DFT results

| Compound | Symmetry | Case | expt. | Method | Remark | Result |
|---|---|---|---|---|---|---|
| hafnium tantalum vanadium carbide (HfTaVC2) | R3m, no. 160 | - | - | PET-OMAD-S (machine-learned potential) | - | lowest zone-centre optic mode frequency (negative when imaginary) 99.07 cm-1 |
| V2NpPoO8 | Imm2, no. 44 | - | - | r2SCAN | - | calculated direct band gap 0.13 eV |
| purple plague (AuAl2) | - | at 5 GPa | AuAl2 (face-centred cubic, Fm-3m) at ambient pressure: resistivity 7.9 μΩ cm | r2SCAN | - | intrinsic resistivity at 300 K 5.6 micro-ohm cm |
| clinopyroxene MgGeO3 | C2/c | (001) surface, 5.1 Å film | - | PBEsol | - | mean NN distance 1.818 Å; slab thickness between the outermost nuclei 4.357 Å; separation of the closest pair of atoms 1.699 Å |
| CaLu2BiPo2 | P-3m1 | - | - | PBEsol | - | smallest principal value of the phonon-limited resistivity tensor at 300 K 24.79 micro-ohm cm; resistivity anisotropy ρ_max/ρ_min 2.32; ρph(77 K) from Ziman's resistivity formula 6.65 micro-ohm cm; phonon-limited TCR at 300 K 0.34 % per K; electron mean free time in the Drude model at 300 K 15.4 fs; plasma frequency (PBEsol) 3.22 eV |
| Pt-Hg-Pb compound PtHgPb4 | I422, no. 97 | (1 0 0)-oriented surface, 15.1 Å film | - | revPBE | - | electron work function 3.61 eV |
| TiLiNSe | Pmmn, no. 59 | - | - | HSE06 | - | calculated direct band gap 0.43 eV |
| ZnCo2Se4 | Fd-3m | - | - | r2SCAN | - | modulus of elasticity in shear 50 GPa; elastic modulus 127 GPa |
| Si6GeSn5 | P3m1, no. 156 | -3% biaxial strain in the (0001) plane | - | PBE | - | calculated band-gap energy 0.00 eV |
| hafnium zirconium tin oxide (Hf2ZrSnO8) | I-42m, no. 121 | - | - | HSE06 | - | calculated band-gap energy 5.36 eV |
| tavorite LiFePO4F | - | start: r²SCAN | - | spin-polarised G0W0 from r2SCAN (with PBEsol+U's spin-orbit coupling added) | - | G0W0 quasiparticle band gap including spin-orbit coupling (r2SCAN starting point) 4.14 eV; splitting between majority- and minority-spin CBMs in r²SCAN-based G0W0 with spin-orbit interaction 0.00 eV; E(lowest empty d) − E_CBM (G₀W₀/r²SCAN + SOC) 0.00 eV |
| nickel tin germanide (Ni2SnGe) | Pmn21, no. 31 | - | - | r2SCAN | - | incompressibility 130 GPa |
| lithium palladium antimonide (Li2PdSb) | F-43m, no. 216 | - | - | r2SCAN | - | atomic volume 15.9 Å³ per atom |
| tantalum vanadium oxide (TaVO5) | Pmm2, no. 25 | substitutional N impurity at the O site (site 3 of 6), 10% N | - | LDA | doubtful: the moment doesn't fit the electron count, so bands are partly filled on this k-mesh | total spin moment per cell 0.714 μ_B; max. atomic spin moment ms 0.361 μ_B |
| defect chalcopyrite cadmium thiogallate | I-4, no. 82 | - | smallest direct gap 3.25 eV (thiogallate, 300 K, forbidden transition, optical) | HSE03 | - | calculated minimum vertical band gap 3.183 eV |
| palladium platinum chloride (PdPt2Cl6) | C2/m, no. 12 | - | - | HSE06 with spin-orbit coupling | - | calculated band-gap energy 1.74 eV |